Computed values

Compound & Space group & Theory & Result \\
\hline
AcURu$_2$ & No. 166 & r²SCAN & magnitude of the spin contribution to the uranium magnetic moment in the presence of SOC 0.52 μ_B; magnitude of the spin contribution to the ruthenium magnetic moment in the presence of SOC 0.12 μ_B; net μ$_{spin}$ (SOC) 0.54 μB per formula unit \\
UPuFeIr & No. 216 & r²SCAN & absorption cross section per particle volume (C$_{abs}$/V) for a small sphere immersed in water, 400 to 700 nm 10 μm²/μm³; absorption cross section per particle volume (C$_{abs}$/V) for a small sphere immersed in water, 700 to 1350 nm 2.3 μm²/μm³ \\